Computed values

Within DFT-HSE06, CrBS₃ (No. 167) is found to have a calculated electronic band gap of 1.24 eV.